DFT results

Compound; Space group; Theory; Result
Ba6 Ca2 Sr1; Fmmm; r2SCAN; "volume of the conventional unit cell (36 atoms) 2186 Å³; volume per atom 60.73 Å³"
MgCN2; R-3m; r2SCAN; volume of the conventional unit cell (hexagonal axes, 12 atoms) 129.6 Å³
Ga2 La1 Ni2 Sc1; P-3m1; r2SCAN; "volume of the conventional unit cell 110.3 Å³; number of atoms in the cell 6"
Ge1 Se4 Sn3; Pm; LDA; "volume of the conventional unit cell 197.8 Å³; number of formula units Z 1"
Cu2 In1 Sr2; Immm; rev-vdW-DF2; volume of the conventional unit cell (Z = 2) 256.8 Å³
elpasolite Cs2KGaF6; -; HSE06; "volume of the conventional unit cell (40 atoms) 744.4 Å³; volume per atom 18.61 Å³"
Hf1 O6 Sr2 Ta1; P4/mmm; SevenNet-0 (machine-learned potential); "volume of the conventional unit cell 138.5 Å³; number of formula units Z 1"
Li2BaSnS4; I-42m; r2SCAN+rVV10; "volume of the conventional unit cell 377.1 Å³; number of atoms in the cell 16; volume per atom 23.57 Å³"
Co8 Ti3 W1; R3m; SevenNet-l3i5 (machine-learned potential); "volume of the conventional unit cell (hexagonal axes) 438.4 Å³; number of atoms in the cell 36"
Ge3 La5; P6_3/mcm; MS2; "volume of the conventional unit cell (16 atoms) 475.4 Å³; volume per atom 29.71 Å³"
Rb2ZnBr4; I4/mmm; LDA; "volume of the conventional unit cell 425.7 Å³; number of atoms in the cell 14"
Mn3 O14 P4; P-1; r2SCAN+U; volume of the conventional unit cell (Z = 2) 538.4 Å³
Mg2CdS3; Fdd2; r2SCAN+rVV10; "volume of the conventional unit cell 2236 Å³; number of formula units Z 16"
Ge4 Si3 Sn1; P3m1; r2SCAN+rVV10; volume of the conventional unit cell (8 atoms) 183.1 Å³
Pd2 Ta1 V1; P4mm; PET-MAD-S 1.6 (machine-learned potential); "volume of the conventional unit cell 61.15 Å³; number of formula units Z 1"
Li1 Nb1 O3; P4mm; PET-OMAD-S (machine-learned potential); volume of the conventional unit cell (5 atoms) 62.36 Å³
As1 In1; -; PBE; volume of the conventional unit cell (Z = 4) 240.7 Å³
Fe2VAl; Fm-3m; r2SCAN; "volume of the conventional unit cell 181.0 Å³; number of formula units Z 4"
Au1 Ba1 Sn1; P6_3/mmc; HSE06; "volume of the conventional unit cell 195.3 Å³; number of formula units Z 2"
Cs4BeBi2; R-3m; PET-OMat-S (machine-learned potential); "volume of the conventional unit cell (hexagonal axes) 1144 Å³; number of atoms in the cell 21"
Ba6Sr4V6O25; P1; r2SCAN; "volume of the conventional unit cell 699.1 Å³; number of formula units Z 1; volume per atom 17.05 Å³"
SrLuAuTe3; Cmcm; r2SCAN+rVV10; "volume of the conventional unit cell 706.6 Å³; number of atoms in the cell 24"
O1 Sr1; P6_3/mmc; MACE-MPA-0 (machine-learned potential); "volume of the conventional unit cell 84.25 Å³; number of formula units Z 2"
K3 P1; P6_3/mmc; PBE; "volume of the conventional unit cell (Z = 2) 286.0 Å³; volume per atom 35.74 Å³"